First-principles data

Cr2SnO5 in C2/c by r2SCAN+U+rVV10 -> unit cell volume (Z = 20) 1677 Å³
In2SnS5 in Cm by r2SCAN+rVV10 -> unit cell volume (Z = 16) 2979 Å³, volume per atom 23.27 Å³
LaMg2GaO5 in Pmc21 by r2SCAN meta-GGA -> volume of the conventional unit cell (72 atoms) 791.3 Å³
C16H6CoN10 in P21/c by r2SCAN+rVV10 -> conventional cell volume 814.4 Å³, number of atoms in the cell 66, volume per atom 12.34 Å³
Cr2Rh2CoNi in Pm by PET-OMat-S (machine-learned potential) -> unit-cell volume 72.63 Å³, number of formula units Z 1
Ba3Sr in P-6m2 by HISS -> cell volume 265.3 Å³, number of formula units Z 1
MgRh2Ge in I4/mmm by r2SCAN meta-GGA -> cell volume V (16 atoms) 222.2 Å³
Zn2AsBr in Pbam by r2SCAN+rVV10 -> cell volume V 383.8 Å³, number of atoms in the cell 16
CoPdZrSi2 in F222 by DFT (PBEsol) -> cell volume V (Z = 12) 858.0 Å³
CuCrTe2 in R-3m by PET-OMat-S (machine-learned potential) -> volume of the conventional unit cell (hexagonal axes, Z = 3) 329.4 Å³
ordered AlP0.8As0.2 in I-4m2 by GFN1-xTB (tight binding) -> volume of the conventional unit cell (20 atoms) 429.5 Å³
Ir2PtNi in Pmmm by vdW-DF-C09 -> unit cell volume 54.11 Å³, number of atoms in the cell 4
Sc3Ir2Ga3 in P-6m2 by DFT (PBE) -> unit cell volume (8 atoms) 144.5 Å³
Mn3SnN in Pm-3m by PET-OMat-S (machine-learned potential) -> unit cell volume 61.63 Å³, number of formula units Z 1, volume per atom 12.33 Å³
Fe7Pt8Pd in Cmmm by SevenNet-0 (machine-learned potential) -> unit-cell volume 448.9 Å³, number of formula units Z 2
Sr2SI2 in P-3m1 by PET-OMat-S+D3(BJ) (machine-learned potential) -> unit cell volume (Z = 1) 181.2 Å³
PbIn2O4 in C2/m by MACE-MPA-0 (machine-learned potential) -> unit cell volume (14 atoms) 233.3 Å³
Al5NAs4 in Imm2 by vdW-DF-C09 -> volume of the unit cell (Z = 2) 403.7 Å³
InGa2AlP4 in Aem2 by DFT (PBE) -> conventional cell volume 707.5 Å³, number of atoms in the cell 32
BiCrGeO6 in P42nm by r2SCAN+U -> conventional cell volume 196.7 Å³, number of formula units Z 2, volume per atom 10.93 Å³
CrCo2Ir2ZnGa2 in P4mm by MACE-MPA-0 (machine-learned potential) -> cell volume V (Z = 1) 103.9 Å³, volume per atom 12.99 Å³
Na2SrSiS4 in I-42m by r2SCAN meta-GGA -> volume of the unit cell (Z = 2) 374.0 Å³
IrCu3Al6 in P3m1 by PET-OMat-S (machine-learned potential) -> unit cell volume 152.3 Å³, number of formula units Z 1, volume per atom 15.23 Å³
zinc-blende GaP in F-43m by LAK -> unit cell volume 168.1 Å³, number of atoms in the cell 8
TaWSi4 in P-1 by PET-MAD-S 1.6 (machine-learned potential) -> cell volume 82.90 Å³, number of formula units Z 1, volume per atom 13.82 Å³
TbDyO2Cl2 in Pmma by DFT (PBE) -> volume of the conventional unit cell 207.2 Å³, number of formula units Z 2
NaLi7V8B18F2 in P3m1 by r2SCAN meta-GGA -> conventional cell volume 354.6 Å³, number of formula units Z 1, volume per atom 9.850 Å³
VAl in P4/mmm by r2SCAN meta-GGA -> unit-cell volume 28.38 Å³, number of formula units Z 1
RbBaAgC4 in I4mm by r2SCAN meta-GGA -> volume of the unit cell 356.2 Å³, number of atoms in the cell 14
MgRhSi in P4/nmm by r2SCAN meta-GGA -> cell volume V (6 atoms) 97.62 Å³
AuSbAs2 in I-42d by HISS -> unit cell volume (16 atoms) 422.5 Å³
Li3PtGe2 in P-3m1 by r2SCAN meta-GGA -> volume of the unit cell 83.88 Å³, number of atoms in the cell 6, volume per atom 13.98 Å³